vdW-DF-cx predicts that HSY (P6₃/mmc) (+2% biaxial strain in the (11-20) plane) has a wavenumber of the lowest-lying optical phonon at the Brillouin zone centre (negative if imaginary) of 121.0 cm^-1. HSE06 hybrid DFT predicts that BaCo₂Cs₂O₆ (C2/m) has a size of the largest magnetic moment inside any cobalt atomic sphere of 2.04 μ_B and a size of the largest magnetic moment inside any oxygen atomic sphere of 0.24 μ_B. r2SCAN meta-GGA gives Gd11Y5O24 (C2) a mean vibrational wavenumber of the Gd sublattice of 146 cm^-1, a mean vibrational wavenumber of the Y sublattice of 191 cm^-1 and a mean vibrational wavenumber of the O sublattice of 389 cm^-1. DFT-LDA gives Mg4SiGeO8 (P3m1) an average electron effective mass of 0.41 m_0.